Computed values

| Compound | Space group | Functional | Volume-specific absorption cross-section σ<sub>abs</sub>/V of a small sphere in H₂O (400–700 nm) [μm²/μm³] | Volume-specific absorption cross-section σ<sub>abs</sub>/V of a small sphere in H₂O (700–1350 nm) [μm²/μm³] |
|---|---|---|---|---|
| tetragonal DyOs$_{2}$Si$_{2}$ | I4/mmm | r2SCAN | 18 | 8.4 |
| Mg3RhAl3Ge2 | P-62m | r2SCAN | 12 | 6.5 |
| ZrTi4Ru5 | P4/mmm | r2SCAN | 6.8 | 3.2 |
| PtPdSb<sub>2</sub> | P-3m1, no. 164 | r2SCAN | 21 | 3.9 |